compound	symmetry	functional	result
RbCuCrTeSeS	No. 11	r²SCAN	unit-cell volume (Z = 2) 296.0 Å³; volume per atom 24.67 Å³
CdAt₂	No. 166	PET-MAD-S 1.6+D3(BJ) (machine-learned potential)	volume of the unit cell (hexagonal axes, Z = 6) 675.7 Å³
Pt₄Cu₃Ga₂	No. 12	r²SCAN	unit cell volume 247.3 Å³; number of formula units Z 2
Ruddlesden-Popper Ba₂ZrO₄	No. 139	r2SCAN+rVV10	cell volume V 235.1 Å³; number of atoms in the cell 14